With r2SCAN+rVV10, we obtain for Rh2RuTe6 (space group Cm) a cell volume of 426.8 Å³ and a number of atoms in the cell of 18.
With HSE, we obtain for Fr2NiF4 (space group I4/mmm) a cell volume (14 atoms) of 367.7 Å³.
Calculations on Ni9Al2Ge (space group P-3m1) with SevenNet-l3i5 (machine-learned potential) yield a unit cell volume of 135.4 Å³, a number of formula units Z of 1 and a volume per atom of 11.29 Å³.
With GGA-PBEsol, we obtain for PtAgCu2 (space group R-3m) a conventional cell volume (hexagonal axes, 24 atoms) of 330.1 Å³.
With r2SCAN+U+rVV10, we obtain for lepidocrocite (FeO(OH)) (space group Cmc2_1) a conventional cell volume (Z = 4) of 147.4 Å³.
With GGA-PBEsol, we obtain for AuZnH2 (space group P4/mmm) a unit-cell volume of 47.19 Å³ and a number of atoms in the cell of 4.
Calculations on Cr2CoGe (space group P4/mmm) with r²SCAN yield a unit cell volume (Z = 1) of 46.10 Å³ and a volume per atom of 11.52 Å³.
With r²SCAN, we obtain for miassite (Rh17S15) a conventional cell volume (64 atoms) of 983.7 Å³.
Calculations on Fe3Co5 (space group Pmm2) with GGA-PBE yield a cell volume V of 90.77 Å³, a number of atoms in the cell of 8 and a volume per atom of 11.35 Å³.
Calculations on Ni2Sc2O5 (space group Cmcm) with r2SCAN+U yield a unit cell volume of 369.0 Å³ and a number of formula units Z of 4.
Calculations on Tb2Ir2Zn (space group Immm) with r²SCAN yield a unit cell volume (Z = 2) of 199.5 Å³.
With GGA-PBEsol, we obtain for ilmenite-type LiNbO3 (space group R-3) a unit cell volume (hexagonal axes, 30 atoms) of 330.6 Å³.